Task: estimate the r²SCAN result for calcium gallium phosphide (Ca3Ga2P4) (space group Pnnm, #58).
Answer: magnetic moment 0.00 μB/formula unit

Q: What does HSE give for bismuth cadmium hafnium oxide (Bi2CdHfO6) (space group R3, #146)?
A: The magnetic moment is 0.00 μB/formula unit.

Q: What does mBEEF give for FePt3 intermetallic (space group I4/mmm, #139)?
A: The total spin moment is 4.09 μB per formula unit.

Task: estimate the GGA-PBE result for Nb3Co8 (space group C2/m) (remark: another spin order may be lower).
Answer: total spin moment 5.78 μB per formula unit

Q: What does r²SCAN give for strontium cadmium oxide (SrCdO2) (space group P3121, #152)?
A: The net moment is 0.00 μB/formula unit.

Q: What does r²SCAN give for lithium manganese sulfide (LiMnS2) (space group P4/mmm, #123)?
A: The magnetic moment is 4.0 μB per formula unit.

Q: What does HSE give for rubidium mercury cadmium telluride (Rb2Hg2Cd4Te7) (space group P42nm, #102)?
A: The total spin moment per formula unit is 0.00 μB.

Task: estimate the PBE0 result for Hg3(BO3)2 (space group R-3c, #167).
Answer: total spin moment 0.00 μB/formula unit